formula  symmetry  system  method  remark  result  expt.
orthorhombic Ta3Br7  Cmce  -  HSE06 hybrid DFT  -  computed VBM–CBM gap 1.72 eV  -
pyrite-type RhO2  -  -  r2SCAN meta-GGA  -  interband imaginary permittivity ε″ at 3 eV 7.3; interband imaginary permittivity ε″ at 5 eV 13  -
NbSb2(10-1) [C2/m] grown on W5Si3(110) [I4/mcm]  -  -  r²SCAN+rVV10  -  work of interfacial separation 2.09 J m-2; shortest interfacial contact distance 2.56 Å; Φ(film) − Φ(substrate) 0.159 eV  -
monoclinic MoIrNi  P21/m  -  HSE06 hybrid DFT  -  Debye temperature from elastic constants 402.5 K  -
tetragonal CO2  P42/mnm  pressure: 2 GPa  DFT-LDA  -  frequency of the lowest Γ-point optical mode (negative values denote imaginary frequencies) 146.5 cm^-1  -
hexagonal LuCuO2  P63/mmc  -  r2SCAN meta-GGA  -  electron band mass 0.71 m0  -
BiNiSbO6  P42nm  -  r²SCAN+U  -  cell volume per atom 11.9 Å^3/atom  -
orthorhombic Y2NiPt  Amm2  -  r2SCAN meta-GGA  -  shear modulus G 26.0 GPa; elastic modulus 71.4 GPa; transverse contraction ratio 0.37; D_calc 8.44 g cm⁻³; bulk modulus of elasticity 93.8 GPa; universal anisotropy index (5G_V/GR + KV/KR − 6) 1.6  -
Mg4ZnSe5  R3m  Mg vacancy, site 3a at 0 0 0.4  HSE06 hybrid DFT  -  ε(-1/-2) − Ev 1.39 eV; Ec − ε(-1/-2) 1.66 eV  -
Cr3Si-type Nb3Pt  -  -  r2SCAN meta-GGA  -  D_calc 11.38 g cm⁻³; signed distance to the hull of all other phases (positive above) -15 meV/atom; cohesive energy (E_coh) 6.70 eV/atom; electronic density of states at the Fermi level N(EF) 1.36 per eV per atom  density = 11.5 g/cm³
orthorhombic RbNaAl2(CN2)4  P21212  -  r2SCAN meta-GGA  -  shear modulus G 35 GPa; elastic modulus 92 GPa  -
orthorhombic Ba4CoTi2O10  Cmce  -  r²SCAN+U  -  magnetic moment 0.06 μB per atom  -
tetragonal Sc3TiIr4  P4/mmm  (110) face, thickness t = 10.9 Å  PET-MAD-S 1.6 (machine-learned potential)  -  surface energy 2.10 J m-2  -
monoclinic Eu2SiO4  P21/c  -  r2SCAN meta-GGA  -  volume magnetization μ0M 1.68 T; min(E_non-FM) − EFM 6 meV per magnetic atom  Eu2SiO4 (orthorhombic, Pnma): saturation moment per atom = 1.71 μB (powder, 0 K)
orthorhombic LaPd4Al  Cmmm  -  r2SCAN meta-GGA  -  ⟨q_Bader⟩(La) 1.64 e; ⟨q_Bader⟩(Pd) -0.83 e; ⟨q_Bader⟩(Al) 1.69 e  -
W6MoCr  P4/mmm  -  r2SCAN meta-GGA  -  cell volume per atom 15.4 Å^3/atom  -
ZnV2O4  I41/a  V 2p core level, reference: vanadium, in space group 229  r2SCAN meta-GGA  -  initial-state term of the binding energy shift ΔEB 0.42 eV  -
Ba2RhGa  R3m  -  r²SCAN+rVV10  the magnetic order is undecided  magnetic moment 0.10 μB per atom  -
tetragonal CaLaPt  P4/mmm  -  r2SCAN meta-GGA  metallic, and in good metals electrons carry most of the heat  Pugh's ductility index (B/G) 2.45; longitudinal sound velocity vL 3.56 km/s; shear wave velocity 1.83 km/s; mean sound velocity vm 2.05 km/s; Debye temperature 190 K; κ_min 0.39 W/m-K  -
MoOs on amorphous Al2O3  -  -  r2SCAN meta-GGA  a learned potential made the glass  electrode work function (WF) after interface cleavage 4.12 eV; unrelaxed work of adhesion 2.29 J m-2  -
orthorhombic ZnBeS2  Pmn21  -  r2SCAN meta-GGA  -  static relative permittivity 8.0  -
trigonal YZr3Al8  P3m1  -  r2SCAN meta-GGA  -  bare Drude plasma energy 2.42 eV; lowest bulk plasmon energy 15.86 eV; αs (opaque sample) 42 %; luminous transmittance of a 10 nm thick film 18 %; spectral width of the indefinite-permittivity range 0.00 eV; mean interband ε″ (800–2500 nm) 41  -
La3BeCrS7  P63  -  r2SCAN meta-GGA  -  magnetic moment 0.00 μB per atom  -
tetragonal BaCa4Ag5  P4/mmm  -  r2SCAN meta-GGA  -  spectral width of the indefinite-permittivity range 0.00 eV; mean interband ε″ (800–2500 nm) 13  -
hexagonal HfZr2  P-62m  -  r2SCAN meta-GGA  metallic, and in good metals electrons carry most of the heat  Pugh's ductility index (B/G) 2.11; longitudinal sound velocity vL 4.35 km/s; shear wave velocity 2.35 km/s; mean sound velocity vm 2.62 km/s; Debye temperature 274 K; κ_min 0.62 W/m-K  -
Ca2ZnAsN  P21/m  -  r2SCAN meta-GGA  -  rms displacement u_rms of Ca along [100] at T = 298 K 0.094 Å; Ca rms displacement from equilibrium along b, ⟨u_b²⟩^(1/2), at 298 K 0.090 Å; rms displacement of Ca along c at 298 K 0.089 Å; rms displacement u_rms of Zn along [100] at T = 298 K 0.081 Å; Zn rms displacement from equilibrium along b, ⟨u_b²⟩^(1/2), at 298 K 0.090 Å; rms displacement of Zn along c at 298 K 0.109 Å  -
trigonal RbCaUCl6  P-31c  -  r²SCAN+U  -  hull distance 34 meV/atom; D_calc 3.02 g cm⁻³  -
cubic perovskite MgRbCl3  -  -  GGA-PBEsol  -  frequency of the lowest Γ-point optical mode (negative values denote imaginary frequencies) 67.28 cm^-1  -
tetragonal TaAuZn2  P4mm  -  r2SCAN meta-GGA  -  real dielectric function ε1(633 nm) 2.2; imaginary permittivity ε″ at 633 nm 23  -
zircon-type ZrSiO4  -  +4.5% biaxial (110) strain at constant perpendicular cell length  vdW-DF-C09  -  E_strain 66.46 meV/atom; average of the two in-plane principal stresses (tension taken as positive) 19.58 GPa  -
monoclinic RuO4  C2/c  +2% biaxial (001) strain at constant perpendicular cell length  GW (G0W0 from PBEsol)  -  computed VBM–CBM gap 4.92 eV  -
52.5Al2O3·16.9B2O3·18.6SiO2·11.9CaO glass  -  -  r²SCAN+rVV10  a learned potential made the glass  material density 2.851 g cm⁻³; Young's modulus E 111.704 GPa; cation coordination number (mean) 4.308; mean nearest-neighbour bond distance 1.787 Å; formation energy E_f -3.066 eV/atom  -